Computed values

1. ZrO2-doped SiO2 glass (5 mol% ZrO2): r2SCAN+rVV10 (remark: a learned potential made the glass) constant-volume specific heat (harmonic approximation, 100 K) 0.250 J g⁻¹ K⁻¹, constant-volume specific heat (harmonic approximation, 150 K) 0.394 J g⁻¹ K⁻¹, constant-volume specific heat (harmonic approximation, 200 K) 0.516 J g⁻¹ K⁻¹, constant-volume specific heat (harmonic approximation, 250 K) 0.618 J g⁻¹ K⁻¹, constant-volume specific heat (harmonic approximation, 300 K) 0.705 J g⁻¹ K⁻¹, constant-volume specific heat (harmonic approximation, 400 K) 0.837 J g⁻¹ K⁻¹
2. orthorhombic SiS in No. 63, H interstitial: r2SCAN+rVV10, against HSE06's band edges donor ionization energy ΔE_D from the conduction band edge 0.42 eV, E_A − E_V 0.33 eV, depth ΔE of the deepest defect level from the closer of E_c and E_v 0.33 eV, formation energy of H_i⁺ at the VBM 1.48 eV
3. rhombohedral HgGaSbSe in No. 160: rSCAN volume per atom 29.2 Å3/atom
4. monoclinic ordered CuGa0.5Al0.5SeS in No. 5, at 600 K: r2SCAN phonon thermal conductivity along the a axis 2.8 W/(m·K), b-direction phonon thermal conductivity k_ph 2.9 W/(m·K), lattice thermal conductivity κ_l in the c direction 3.0 W/(m·K)